First-principles data

Q: What does r2SCAN give for K2SnF6 in Fm-3m?
A: The cell volume V (36 atoms) is 592.3 Å³.

Task: estimate the SevenNet-l3i5 (machine-learned potential) result for RuPd2Ni3Si3 in Amm2.
Answer: cell volume V 227.0 Å³, number of formula units Z 2 and volume per atom 12.61 Å³

Task: estimate the MACE-MPA-0 (machine-learned potential) result for silver metaniobate in Cmcm.
Answer: cell volume V (40 atoms) 505.5 Å³

Task: estimate the PET-OMat-S (machine-learned potential) result for Ir₄Pd₅ in I4/mmm.
Answer: cell volume V (18 atoms) 273.2 Å³ and volume per atom 15.18 Å³

Task: estimate the r2SCAN result for Mg₂HfGe₅Se₁₂ in P312.
Answer: cell volume V 511.4 Å³ and number of formula units Z 1

Q: What does PBEsol give for MgBe₇C₄ in P4̄3m?
A: The cell volume V (12 atoms) is 89.96 Å³.

Task: estimate the r2SCAN result for MnU2O2Se3 in I4/mmm.
Answer: cell volume V (16 atoms) 308.3 Å³

Q: What does MACE-MPA-0+D3(BJ) (machine-learned potential) give for sulvanite-type copper niobium sulfide?
A: The cell volume V (Z = 1) is 159.4 Å³.